Calculated properties

Within TM, Au replacing Zn (next to 2 Ag, 2 Ti and 8 Zn) in tetragonal intermetallic TiAgZn₆ (#123) (1 out of 24) is found to have a density of states within about 0.4 eV of the Fermi energy of 0.376 states/eV per atom.

monoclinic rubidium gadolinium fluoride Rb₃GdF₆ (#5) was studied in r²SCAN, where its N_V (300 K) equals 2.7e+21 per cm³, its energy separation to the next valence band of the same spin equals 0.00 eV and its splitting between the highest spin-up and highest spin-down valence states equals 0.76 eV.